Calculated properties

DFT-PBEsol gives intermetallic ErZrCo<sub>2</sub> (space group Amm2) an energy of formation of -0.2 eV/atom.
a dielectric-dependent hybrid+SOC gives the SrSn<sub>0.75</sub>Ti<sub>0.25</sub>O<sub>3</sub>/Sr<sub>0.5</sub>Ca<sub>0.5</sub>Zr<sub>0.5</sub>Hf<sub>0.5</sub>O<sub>3</sub> heterojunction grown on SrSn<sub>0.75</sub>Ti<sub>0.25</sub>O<sub>3</sub>(001) (remark: this method failed a lab check: barrier for electrons) an electron barrier from the first layer into the second of 0.987 eV.
DFT-r2SCAN predicts that intermetallic SrZnGa<sub>3</sub> (space group I-4m2) has an interband ε2 (3 eV) of 18 and an interband ε2 (5 eV) of 5.3.
DFT-r2SCAN predicts that La2Pt6Sn (space group C2/m) has a shear modulus of 44.4 GPa, a Young's modulus of 121 GPa, a Poisson ratio of 0.36, a density of 14.4 g/cm³, a hydrostatic bulk modulus of 149 GPa and a universal anisotropy index of 0.35.